Simulation summary

RhZr3Sc3Te2 in P-62m
functional: DFT (r2SCAN)
mean atomic volume: 21.4 Å³/atom